Simulation summary

1. ZnNiY$_2$C [P4/mmm]: DFT-HSE06 cell volume V (Z = 1) 90.66 Å³